r²SCAN gives the (3 1 2) facet of titanium platinum antimonide Ti6PtSb in Pm-3 a vacuum work function of 3.5 eV.

r²SCAN gives the (01-15) facet of lanthanum scandium hafnium nitride LaScHf2N4 in R-3m a vacuum work function of 2.4 eV.

PBEsol gives the (1 1 0) facet of intermetallic Mg5Ni in P4/mmm (4.4 Å thick film) a vacuum work function of 3.5 eV.

r²SCAN gives the (1 1 1) facet of intermetallic CaCu2Sn2 in P4/nmm a vacuum work function of 4.0 eV.

r²SCAN gives the (11-1) surface of CoTi4S8 in C2/m a vacuum work function of 5.2 eV.

HSE06 gives the (1 0 0) facet of SrNiSiN in P4/nmm (5.6 Å thick film) a vacuum work function of 3.2 eV.

r²SCAN predicts that the (1 0 1) facet of iron gallium silicide Fe6GaSi in P4/mmm (2 Fe termination above GaSi) has a vacuum work function of 3.8 eV.

r²SCAN predicts that the (2 0 1) facet of intermetallic Mn4CoGa in P4_2/mmc has a vacuum work function of 4.0 eV.

r²SCAN gives the (0 1 0) facet of ZnVSF5 in P-1 (3 F termination above V) a vacuum work function of 7.0 eV.

r²SCAN gives the (3 1 2) facet of intermetallic Na5Pd2Tl5 in C2/m a vacuum work function of 2.7 eV.

r²SCAN predicts that the (1 1 0) facet of γ-MnP4 (P termination above P and MnP) has a vacuum work function of 5.1 eV.

rev-vdW-DF2 gives a free-standing 2D crystal of iron rhodium selenide FeRhSe2 in P-4m2 (1 monolayer) a vacuum work function of 4.1 eV.

r2SCAN+D4 predicts that the (10-17) facet of pilsenite (Bi4Te3) in R-3m has a vacuum work function of 4.1 eV.

PBEsol gives the (0 2 3) facet of Zr4SiN2 in Cmcm a vacuum work function of 3.5 eV.

r²SCAN gives the (2 1 1) facet of skutterudite RhAs3 (half a layer of Rh termination above As) a vacuum work function of 4.6 eV.

r²SCAN predicts that the (1 1 2) facet of intermetallic InPb2Bi in I4/mmm has a vacuum work function of 3.9 eV.

HSE06 gives the (11-20) surface of MnPdS2 in R-3m (7.8 Å film) (remark: doubtful: the cells may be in different spin or electronic states, so their differences needn't come from the stated change) a vacuum work function of 5.1 eV.

HSE06 predicts that the (10-10) facet of intermetallic La3Rh2AgIn3 in P-62m (13.1 Å thick film) has a vacuum work function of 2.6 eV.

r²SCAN predicts that the (0 0 1) facet of vanadium sulfide V9S8 in P1 (V2S2 termination above 2 S) has a vacuum work function of 4.3 eV.

r²SCAN gives the (10-11) surface of SrPt2Al in R-3m (ending in Sr over Pt) a vacuum work function of 2.7 eV.

r²SCAN predicts that the (010) surface of NiSi3P3 in P21 (ending in half a plane of Si over P) has a vacuum work function of 5.3 eV.

HSE06 predicts that the (10-10) surface of Ba2LaAg6 in P6/mmm (21.6 Å film) has a vacuum work function of 2.8 eV.

r²SCAN gives the (0 0 1) facet of α-Sr2VO4 in I4/mmm (12.6 Å thick film) a vacuum work function of 2.0 eV.

r²SCAN gives the (110) surface of MgY2Au in P4/mmm (12.9 Å film) a vacuum work function of 3.6 eV.